We ran DFT (LDA) on SrPbSe2 (P4/mmm) and found that its frequency of the lowest Γ-point optical mode (negative values denote imaginary frequencies) is 40.52 cm-1.

We ran DFT-HSE06 on the (11-1) surface of Cu2Al2TeS3 (C2) (ending in Cu over 2 S, from the bulk band edges) and found that its E_vac − E_VBM is 6.27 eV.

When Ba6Sb2PI3 (C2/m) is calculated with r²SCAN+rVV10, the enthalpy of formation is -1.68 eV atom⁻¹.

When Au2In3Sb2 (Fmm2) is calculated with SevenNet-0 (machine-learned potential) (remark: doubtful: it relaxed to a cell whose proportions differ from the given one's by over 8%), the volume per atom is 25.0 Å3/atom.

We ran MACE-MPA-0 (machine-learned potential) on LaCoSi (P4/nmm) and found that its enthalpy of formation is -0.69 eV atom⁻¹.

When Y3AlTiS7 (P6_3) is calculated with DFT-r2SCAN, the convex hull distance ΔE_hull is 29 meV/atom, the cohesion energy is 5.46 eV atom⁻¹ and the ρ_calc is 3.77 g cm⁻³.

When Ag2SeS (Cm) is calculated with DFT-r2SCAN (remark: elastically unstable), the elastic constant C11 is 46.8 GPa, the elastic constant C12 is 31.1 GPa, the elastic constant C13 is 33.4 GPa, the elastic constant C22 is 107 GPa, the elastic constant C23 is 58.7 GPa and the elastic constant C33 is 79.3 GPa.

We ran r²SCAN+rVV10 with HSE06 band edges on R-3c Al2O3(0001) on P4/nmm LaCuOS(101) and found that its valence band offset of Al2O3 with respect to LaCuOS is -3.56 eV and its conduction band offset of Al2O3 with respect to LaCuOS is 1.78 eV.